Calculated properties

Crystal & Space group & Theory & Energy relative to the diamond structure [meV/atom] \\
\hline
hexagonal diamond Si & P63/mmc & WC & 9.61 \\